r²SCAN predicts that tetragonal Ti₂MoRh (P4/mmm) has an E_f of -0.5 eV per atom.